Cs₂Pb₂Cl₃Br₃ (space group Cm, #8) by MACE-MPA-0 (machine-learned potential) => cell volume 822.2 Å³, number of atoms in the cell 20
BaCu₂Sb₂ (space group P4/nmm, #129) by r2SCAN meta-GGA => cell volume (10 atoms) 236.2 Å³